* SnCoF6 [R-3, rhombohedral]: r2SCAN+U volume of the unit cell (hexagonal axes, 24 atoms) 321.4 Å³
* Ni3S2 [R32]: PBEsol cell volume V (hexagonal axes, Z = 3) 192.4 Å³